DFT results

ordered CoGe₀.₂₅Si₀.₇₅ (R3) by DFT-PBE => volume of the conventional unit cell (hexagonal axes, 24 atoms) 270.2 Å³
Sc2In2P3F3 (C2) by DFT-r2SCAN => volume of the unit cell 407.1 Å³, number of atoms in the cell 20
AgLuS₂ (I4₁md) by DFT-r2SCAN => volume of the unit cell 336.6 Å³, number of atoms in the cell 16, volume per atom 21.04 Å³
MnLiS₂ (C2/m) by DFT-r2SCAN (remark: not the ground state) => unit cell volume (8 atoms) 129.1 Å³
beta-Mg₂SiO₄ by DFT-r2SCAN => conventional cell volume (56 atoms) 537.6 Å³
P₂O₅ (I4̄) by DFT-r2SCAN => volume of the unit cell 752.6 Å³, number of formula units Z 8
Sr2UF8 (C2/m) by r²SCAN+U => unit cell volume 303.8 Å³, number of atoms in the cell 22
K14In4O13 (P21/c) by DFT-r2SCAN => unit-cell volume (Z = 2) 1275 Å³, volume per atom 20.57 Å³
Ag₅Na₃Se₄ (P4̄3m) by DFT (LDA) => unit-cell volume 250.3 Å³, number of formula units Z 1, volume per atom 20.85 Å³
Zn₂Ir (P6̄2m) by SG4 => unit-cell volume (9 atoms) 126.3 Å³
InNi₂Y (R3̄m) by DFT-HSE06 => volume of the conventional unit cell (hexagonal axes) 214.1 Å³, number of atoms in the cell 12, volume per atom 17.84 Å³
InCuSm (P6̄2m) by DFT-r2SCAN => cell volume 195.7 Å³, number of formula units Z 3, volume per atom 21.74 Å³
Ba₃N (P6₃/mcm) by PBE+D3 => unit cell volume (Z = 2) 358.0 Å³
GeO₂ (C2/m) by DFT-r2SCAN => unit-cell volume 1552 Å³, number of formula units Z 24, volume per atom 21.55 Å³
Au₂KCsSe₂ (Amm2) by DFT-PBEsol => volume of the unit cell 393.4 Å³, number of formula units Z 2
AlAgAu (R3m) by DFT-PBE => cell volume V (hexagonal axes) 156.0 Å³, number of formula units Z 3, volume per atom 17.34 Å³